Simulation summary

Compound & Space group & Theory & ΔE$_{hull}$ [meV per atom] & Cohesion energy [eV per atom] & Density of states at the Fermi energy [per eV per atom] & Sommerfeld constant without mass enhancement [mJ/(mol K²)] & Mass density [g/cm^3] & Formation enthalpy with spin-orbit coupling [eV per atom] \\
\hline
LaIrPtIn5 & Imm2 & DFT (r2SCAN) & 45 & 4.17 & 0.29 & 5.36 & 10.01 & -0.567 \\